Compound	Space group	Case	Functional	Result
rhombohedral Mg2MoNi9	R3m	-	DFT (r2SCAN)	net magnetic moment μ 0.13 Bohr magnetons per atom
19H-silicon carbide	-	-	DFT (r2SCAN)	highest linear electro-optical (Pockels) coefficient 0.33 pm/V; largest EO figure of merit n³r 5.60 pm/V; largest electro-optic n³r normalised to the permittivity along the field 0.57 pm/V
monoclinic Ag2TiV2Te6	C2/m	-	r²SCAN+rVV10	Ag 4d electron count per atom (filled states) 9.9; DOS-weighted average of E − E_F over occupied Ag 4d states -4.35 eV; Ti 3d electron count per atom (filled states) 2.7; DOS-weighted average of E − E_F over occupied Ti 3d states -2.41 eV; V 3d electron count per atom (filled states) 3.8; DOS-weighted average of E − E_F over occupied V 3d states -1.53 eV
RbGaSbH	P3m1	(11-20) surface, 8.7 Å film	DFT-LDA	surface ionization potential (IP) 4.02 eV